epsilon-Ti2N in P42/mnm, -3% biaxial strain in the (110) plane by HSE06 => lowest optical phonon at the zone centre (negative if imaginary) 48.73 cm⁻¹
TaPt in Pmma by PBEsol => lowest optical phonon at the zone centre (negative if imaginary) 68.03 cm⁻¹
CaRhAg in Imma by MACE-MPA-0 (machine-learned potential) => lowest optical phonon at the zone centre (negative if imaginary) 57.73 cm⁻¹
Ga$_{4}$NP$_{2}$Bi in R3m by PBEsol => lowest optical phonon at the zone centre (negative if imaginary) 11.43 cm⁻¹
Nb$_{2}$MoZn in P4/mmm, uniaxial strain ε = -1.5% along [110] by r²SCAN => lowest optical phonon at the zone centre (negative if imaginary) 135.0 cm⁻¹
TiMnRhSn in F$\bar{4}$3m, with the lattice vectors of TiMnRhGe by MACE-MPA-0 (machine-learned potential) => lowest optical phonon at the zone centre (negative if imaginary) 238.5 cm⁻¹
MoRuHg in I4mm, with the lattice vectors of MoRuAu by PET-OMAD-S (machine-learned potential) => lowest optical phonon at the zone centre (negative if imaginary) 162.0 cm⁻¹
In2GaAlP4 in P3m1, at 4 GPa by HSE06 => lowest optical phonon at the zone centre (negative if imaginary) 46.57 cm⁻¹
RhSi2 in Fm-3m by r²SCAN => lowest optical phonon at the zone centre (negative if imaginary) 277.8 cm⁻¹
Ge$_{3}$S$_{4}$Te$_{2}$ in P3m1, with the lattice vectors of Sn$_{3}$S$_{4}$Te$_{2}$ by r2SCAN+rVV10 => lowest optical phonon at the zone centre (negative if imaginary) 11.05 cm⁻¹
Ba$_{2}$AlO$_{3}$Br in P4/nmm by r²SCAN => lowest optical phonon at the zone centre (negative if imaginary) 32.28 cm⁻¹, mean electronic relative permittivity 3.651, long-wavelength refractive index (mean over directions) 1.911, birefringence (extraordinary less ordinary index) -0.024
MgZr$_{3}$C in Pm$\bar{3}$m by HSE06 => lowest optical phonon at the zone centre (negative if imaginary) 183.1 cm⁻¹
Sc$_{3}$AgGa$_{2}$ in P4/mmm by PBEsol => lowest optical phonon at the zone centre (negative if imaginary) 86.25 cm⁻¹
BiSbTe in Pnma by PBEsol => lowest optical phonon at the zone centre (negative if imaginary) 20.70 cm⁻¹
HfAu$_{2}$ in P6/mmm by HISS => lowest optical phonon at the zone centre (negative if imaginary) 51.77 cm⁻¹
BeHg$_{4}$Se$_{5}$ in I$\bar{4}$, +1% biaxial strain parallel to (001) by r²SCAN => lowest optical phonon at the zone centre (negative if imaginary) 22.49 cm⁻¹